DFT results

## Cd₃BeS₄ (space group No. 121), S antisite on the Cd site, 2a (0, 0, 0)
r2SCAN with HSE06 band edges results
remark: further charges may be stable
ZPL for capture of a valence-band hole (initial charge state -1): 1.87 eV
Franck–Condon shift for hole capture at charge -1: 0.76 eV
average phonon energy ⟨ħω⟩ for hole trapping at a defect of charge -1: 22 meV
Huang–Rhys factor (lower bound) for hole capture in the -1 charge state: 33.9
classical hole capture barrier (q = -1): 0.40 eV
PL band maximum ħω_max for radiative capture of a VBM hole in charge state -1: 1.11 eV

## Mg₃Al₁₄O₂₄ (space group No. 8), Mg-site Ni, 2a (0.17, 0, 0.42)
r2SCAN with HSE06 band edges results
remark: further charges may be stable
zero-phonon energy for electron capture at a centre of charge +1: 4.56 eV
relaxation energy for electron capture in charge state +1: 1.06 eV
average phonon energy ⟨ħω⟩ for electron trapping at a defect of charge +1: 89 meV
lower bound on the Huang–Rhys factor S for electron capture in charge state +1: 11.9
classical activation energy for non-radiative electron capture by a centre of charge +1: 2.91 eV
photoluminescence peak energy for radiative recombination of a conduction-band electron with the defect in charge state +1: 3.51 eV